| Formula | Space group | Case | Functional | Median free path (heat carriers) [nm] | Median speed (heat carriers) [km/s] | Median lifetime (heat carriers) [ps] |
|---|---|---|---|---|---|---|
| Ag2CdSnTe4 | I-42m, #121 | at a temperature of 300 K | r²SCAN+rVV10 | 18 | 1.4 | 11 |
| BaCo(PO4)2 | R-3, #148 | at a temperature of 600 K | r²SCAN+U | 6.0 | 2.8 | 2.5 |
| SmBr3 | Cmcm | at 600 K | r²SCAN+rVV10 | 6.3 | 1.6 | 3.8 |
| Cu2ScInO4 | P-3m1, #164 | at a temperature of 300 K | r²SCAN | 160 | 3.1 | 44 |
| BaGd2Te4 | Pnma, #62 | at a temperature of 300 K | r²SCAN+rVV10 | 26 | 1.5 | 14 |
| La3Y2Ga3O12 | Ia-3d | at 600 K | r²SCAN | 35 | 3.0 | 8.5 |
| orthorhombic CuTa2O6 | Pmmm | at 300 K | r²SCAN | 29 | 3.3 | 8.2 |
| Er2Mn2O7 | Fd-3m | at 600 K | r²SCAN+U | 20 | 3.5 | 5.6 |
| NaFeO2 | Pna2_1, #33 | at a temperature of 600 K | r²SCAN+U | 18 | 2.8 | 5.3 |
| Li8CeO6 | R-3, #148 | at a temperature of 300 K | r²SCAN | 25 | 4.0 | 5.6 |
| ordered ZnGeAs0.5P1.5 | C2, #5 | at a temperature of 600 K | r²SCAN | 160 | 3.1 | 44 |
| FeGa3 | P4_2/mnm, #136 | at a temperature of 300 K | r²SCAN | 57 | 2.7 | 17 |
| Na8TiAs4 | Fd-3m, #227 | at a temperature of 300 K | r²SCAN | 22 | 2.2 | 7.2 |
| MnAlO(PO4) | P2_1/c, #14 | at a temperature of 300 K | r²SCAN+U | 40 | 3.1 | 12 |
| CaBe(PO4)F | P2_1/c, #14 | at a temperature of 300 K | r²SCAN | 17 | 3.7 | 4.5 |
| BiScIn2O6 | R3 | at 300 K | r²SCAN | 69 | 2.6 | 22 |
| CdBeO2 | I-42d | at 600 K | r²SCAN | 21 | 2.8 | 6.7 |
| Li9NS3 | Pm-3m, #221 | at a temperature of 300 K | r²SCAN | 16 | 4.4 | 2.8 |